compound & space group & system & method & remark & result \\
\hline
CsYAc2Sb2Te2 & R-3m & (0001) surface & r²SCAN+rVV10 & - & surface ionization energy 1.41 eV \\
W$_{17}$O$_{47}$ & P2/m, No. 10 & - & r²SCAN+U & - & total spin magnetic moment with spin-orbit coupling 1.44 μB per formula unit \\
Ca$_6$PN$_2$I$_3$ & C2/m, No. 12 & - & r²SCAN+rVV10 & - & average net Bader charge per Ca atom 1.44 e; average net Bader charge per P atom -2.02 e; average net Bader charge per N atom -2.05 e; average net Bader charge per I atom -0.83 e \\
I4/mcm Fe2B(101) on Pnma NiSi(011) & - & - & r²SCAN+rVV10 & - & separation work 4.01 J m-2; closest atomic contact across the interface 2.11 Å; contact potential difference Φ(Fe$_2$B) − Φ(NiSi) -0.543 eV \\
zinc-blende InP & - & interstitial Pt (Pt$_{\mathrm{i}}$) diffusion, charge state 0 & HSE06 hybrid DFT & - & three-dimensional diffusion barrier 0.91 eV \\
AlFeCuTi & F$\bar{4}$3m, No. 216 & - & PET-OMat-S (machine-learned potential) & - & lowest zone-center optical phonon frequency (negative if imaginary) 165.7 cm⁻¹ \\
AgCu$_3$Sc$_4$ & Im$\bar{3}$m, No. 229 & - & DFT (PBEsol) & - & average DOS within approximately ±0.4 eV of the Fermi level 0.881 states/eV per atom; modulus of rigidity (Hill average) 39.69 GPa; Hill-averaged Young's modulus 104.7 GPa; highest Γ-point phonon frequency of the simulation cell 245.4 cm⁻¹; alloy formation enthalpy from the Pm$\bar{3}$m parent compounds ScAg and ScCu 19.98 meV atom⁻¹; Voigt-Reuss-Hill Poisson ratio ν$_{VRH}$ 0.318 \\
BiLa$_4$Se$_3$ & Pmmm, No. 47 & (102) slab & RPBE & - & ΔE$_{ads}$ of undissociated N$_2$ at the RPBE level -0.14 eV \\
RhAsS & P2$_1$3, No. 198 & - & r2SCAN meta-GGA & - & average vibrational frequency of the rhodium atoms 204 cm⁻¹; average vibrational frequency of the arsenic atoms 221 cm⁻¹; average vibrational frequency of the sulfur atoms 323 cm⁻¹ \\
Zn$_4$AuY & F$\bar{4}$3m, No. 216 & - & DFT (PBEsol) & - & average DOS within approximately ±0.2 eV of the Fermi level 0.543 states/eV per atom \\
TaAlBiO$_6$ & P312, No. 149 & - & r2SCAN meta-GGA & - & average net Bader charge per Bi atom 2.30 e; average net Bader charge per Al atom 2.59 e; average net Bader charge per Ta atom 3.01 e; average net Bader charge per O atom -1.32 e \\
GaAlSc & Cmcm, No. 63 & - & r2SCAN meta-GGA & - & EPC constant λ 0.368; electron mean free path λ (300 K) 6.621 nm \\
NiCoPt & P3m1, No. 156 & - & EAM (force field) & - & mean atomic volume 12.4 Å^3/atom \\
Y2SnSi2 & P4/mbm & - & r2SCAN meta-GGA & - & shortest Si–Si distance 2.36 Å; shortest Sn–Si distance 2.94 Å; shortest Y–Si distance 2.98 Å \\
amorphous lanthanum silicon hafnium tantalum oxide (Si/(La+Si+Hf+Ta) = 0.2, Hf/(La+Si+Hf+Ta) = 0.14, Ta/(La+Si+Hf+Ta) = 0.05) & - & - & r²SCAN+rVV10 & a learned potential made the glass & high-frequency relative permittivity (ε$_∞$) 3.88; static dielectric constant (electronic + ionic) 20.1 \\
Ni$_3$ScSi$_2$ & C2/m, No. 12 & - & r2SCAN meta-GGA & the magnetic order is undecided & net magnetization 0.04 μB per atom \\